Task: estimate the PET-OMat-S (machine-learned potential) result for Ti4MnRh3 (P4/mmm).
Answer: volume of the conventional unit cell 115.9 Å³ and number of atoms in the cell 8

Task: estimate the DFT (r2SCAN) result for Hf2ZrTiGe4O16 (Pmm2).
Answer: volume of the conventional unit cell 257.6 Å³ and number of formula units Z 1

Task: estimate the CHGNet 0.3.0 (machine-learned potential) result for Na2RuO3 (C2/m).
Answer: volume of the conventional unit cell 278.7 Å³ and number of formula units Z 4

Q: What does SevenNet-l3i5 (machine-learned potential) give for SrLa4Mg (P4/mmm)?
A: The volume of the conventional unit cell is 222.8 Å³ and the number of atoms in the cell is 6.

Q: What does EAM (force field) give for Pd7Au3 (C2/m)?
A: The volume of the conventional unit cell is 307.7 Å³ and the number of formula units Z is 2.

Q: What does DFT (r2SCAN) give for PbSnO3 (lead metastannate) (R3c)?
A: The volume of the conventional unit cell (hexagonal axes, Z = 6) is 409.5 Å³ and the volume per atom is 13.65 Å³.

Task: estimate the DFT (r2SCAN) result for Ca7RhN6 (Ibam).
Answer: volume of the conventional unit cell 897.7 Å³, number of atoms in the cell 56 and volume per atom 16.03 Å³

Q: What does r²SCAN+rVV10 give for CsK2Sb (Fm-3m)?
A: The volume of the conventional unit cell is 624.3 Å³ and the number of formula units Z is 4.

Q: What does r²SCAN+rVV10 give for PbCdSn2Sb4 (I-4)?
A: The volume of the conventional unit cell (16 atoms) is 597.1 Å³.

Task: estimate the TM result for VRuCo2 (P4/mmm).
Answer: volume of the conventional unit cell 46.21 Å³ and number of atoms in the cell 4

Task: estimate the DFT (PBEsol) result for RuCo3Si8 (Cmmm).
Answer: volume of the conventional unit cell 315.7 Å³ and number of atoms in the cell 24

Q: What does r²SCAN+rVV10 give for Cu3AuI4 (P-43m)?
A: The volume of the conventional unit cell (Z = 1) is 225.8 Å³ and the volume per atom is 28.22 Å³.

Task: estimate the PET-OMat-S+D3(BJ) (machine-learned potential) result for ordered Ba0.5Sr0.5Hf0.5Zr0.5O3 (Pmmm).
Answer: volume of the conventional unit cell (10 atoms) 144.4 Å³ and volume per atom 14.44 Å³

Task: estimate the DFT (r2SCAN) result for Sc3GeN2 (P-3m1).
Answer: volume of the conventional unit cell (Z = 2) 167.6 Å³

Q: What does DFT (r2SCAN) give for Ti8SnO (C2221)?
A: The volume of the conventional unit cell is 651.2 Å³ and the number of formula units Z is 4.

Q: What does DFT (r2SCAN) give for Os3As2S4 (P21)?
A: The volume of the conventional unit cell is 292.5 Å³, the number of formula units Z is 2 and the volume per atom is 16.25 Å³.

Q: What does PBE+D3(BJ) give for ordered In0.5Ga0.5Se (Pm)?
A: The volume of the conventional unit cell (16 atoms) is 428.8 Å³.

Task: estimate the hybrid DFT (HSE06) result for L12 Pt3Ga (Pm-3m).
Answer: volume of the conventional unit cell 59.31 Å³ and number of formula units Z 1

Q: What does DFT (r2SCAN) give for Li2CaNi3O8 (P4332)?
A: The volume of the conventional unit cell is 563.4 Å³, the number of atoms in the cell is 56 and the volume per atom is 10.06 Å³.

Q: What does WC give for SnSi3C2Ge2 (Cm)?
A: The volume of the conventional unit cell is 260.2 Å³, the number of formula units Z is 2 and the volume per atom is 16.26 Å³.

Q: What does DFT (r2SCAN) give for Ti6SiC2N2 (C2/m)?
A: The volume of the conventional unit cell (22 atoms) is 262.3 Å³.

Q: What does SevenNet-l3i5 (machine-learned potential) give for Cs2K2OI2 (I4/mmm)?
A: The volume of the conventional unit cell is 587.5 Å³ and the number of formula units Z is 2.

Task: estimate the DFT (PBEsol) result for Fe7Sn (I4/mmm).
Answer: volume of the conventional unit cell (16 atoms) 192.6 Å³

Q: What does DFT (r2SCAN) give for CuHg2BSe4 (I-4)?
A: The volume of the conventional unit cell is 359.0 Å³ and the number of formula units Z is 2.